DFT results

When CaAg2Si2 (space group I4/mmm) is calculated with r2SCAN, the distance to the convex hull is 10 meV atom⁻¹, the E_coh is 3.73 eV/atom, the density of states at the Fermi energy is 0.26 per eV per atom, the γ_band is 3.10 mJ/(mol K²) and the D_calc is 5.43 g/cm^3.
When B6Cr9Fe (space group I4/m) is calculated with r2SCAN+DMFT at 600 K with a fixed double counting, the proportion of states on the magnetic ions at the poorer edge of the DMFT band gap, defined as 0 if the gap is absent or set by a broad band is 0.00 % and the electronic heat capacity coefficient by DMFT is 38.6 mJ/(mol K²).
We ran r2SCAN+rVV10 on AuCu2GeTe4 (space group I-42m) and found that its distance to the convex hull is 27 meV atom⁻¹, its E_coh is 3.35 eV/atom, its density of states at the Fermi energy is 0.44 per eV per atom, its γ_band is 8.24 mJ/(mol K²), its D_calc is 6.98 g/cm^3 and its formation energy per atom including spin-orbit coupling is -0.071 eV/atom.
When FePbSi (space group Ima2) is calculated with PBEsol+DMFT (remark: not the ground state), the Sommerfeld coefficient γ is 32.55 mJ/(mol K²).
When BaPtSi2 (space group R-3m) is calculated with r2SCAN, the distance to the convex hull is 39 meV atom⁻¹, the E_coh is 5.04 eV/atom, the density of states at the Fermi energy is 0.32 per eV per atom, the γ_band is 3.04 mJ/(mol K²), the D_calc is 7.21 g/cm^3 and the formation energy per atom including spin-orbit coupling is -0.774 eV/atom.
When AuGa3Sc6 (space group P21/m) is calculated with r2SCAN, the distance to the convex hull is 95 meV atom⁻¹, the E_coh is 4.19 eV/atom, the density of states at the Fermi energy is 0.60 per eV per atom, the γ_band is 14.1 mJ/(mol K²), the D_calc is 5.54 g/cm^3 and the formation energy per atom including spin-orbit coupling is -0.592 eV/atom.
We ran r2SCAN on SeZr2 (space group P63/mmc) and found that its distance to the convex hull is 41 meV atom⁻¹, its E_coh is 5.65 eV/atom, its density of states at the Fermi energy is 0.47 per eV per atom, its γ_band is 3.30 mJ/(mol K²) and its D_calc is 6.60 g/cm^3.
We ran r2SCAN on BaRu2BP (space group I4mm) and found that its distance to the convex hull is 0.0 meV atom⁻¹, its E_coh is 5.57 eV/atom, its density of states at the Fermi energy is 0.20 per eV per atom, its γ_band is 2.35 mJ/(mol K²) and its D_calc is 6.72 g/cm^3.
When AgCoCuNi (space group Pmm2) is calculated with PBEsol+DMFT, the Sommerfeld coefficient γ is 98.72 mJ/(mol K²).
We ran r2SCAN+rVV10 on RbS3 (space group P-1) and found that its vibrational entropy S_vib at T = 50 K is 32.4 J/(mol K), its vibrational entropy S_vib at T = 100 K is 70.4 J/(mol K), its vibrational entropy S_vib at T = 200 K is 122.4 J/(mol K), its vibrational entropy S_vib at T = 298 K is 156.8 J/(mol K), its vibrational entropy S_vib at T = 600 K is 222.4 J/(mol K) and its vibrational entropy S_vib at T = 1000 K is 272.4 J/(mol K).
We ran first-order quasi-harmonic phonons in HSE06 (with r2SCAN's k-mesh correction) on Al2Dy2NiO11Sr4 (space group C2/m) and found that its orientationally averaged CLTE at T = 300 K calculated with HSE06 is 10.9 ppm/K, its mean linear thermal expansion coefficient from 300 to 1000 K calculated with HSE06 is 12.3 ppm/K, its average Grüneisen parameter at 300 K (HSE06) is 1.71, its (∂P/∂T)_V at 300 K (HSE06) is 4.48 MPa/K, its KR (300 K, HSE06) is 132.4 GPa and its constant-pressure heat capacity Cp at 300 K (HSE06) is 404 J/(mol K).
We ran r2SCAN on AuIr2Mg8 (space group C2/m) and found that its distance to the convex hull is 34 meV atom⁻¹, its E_coh is 3.21 eV/atom, its density of states at the Fermi energy is 0.34 per eV per atom, its γ_band is 8.8 mJ/(mol K²), its D_calc is 6.48 g/cm^3 and its formation energy per atom including spin-orbit coupling is -0.353 eV/atom.
We ran r2SCAN on Ni2RuS4 (space group Imma) and found that its distance to the convex hull is 96 meV atom⁻¹, its E_coh is 4.40 eV/atom, its density of states at the Fermi energy is 0.53 per eV per atom, its γ_band is 8.75 mJ/(mol K²) and its D_calc is 5.32 g/cm^3.
We ran PBEsol+DMFT on δ′-NTi2 (space group I41/amd) and found that its Sommerfeld coefficient γ is 3.768 mJ/(mol K²).
When Mg6AgIn2 (space group C2/m) is calculated with r2SCAN, the distance to the convex hull is 51 meV atom⁻¹, the E_coh is 2.09 eV/atom, the density of states at the Fermi energy is 0.35 per eV per atom, the γ_band is 7.38 mJ/(mol K²) and the D_calc is 4.16 g/cm^3.
When Zr3PdIn4 (space group P4/mmm) is calculated with r2SCAN, the distance to the convex hull is 41 meV atom⁻¹, the E_coh is 4.32 eV/atom, the density of states at the Fermi energy is 0.45 per eV per atom, the γ_band is 8.40 mJ/(mol K²) and the D_calc is 8.37 g/cm^3.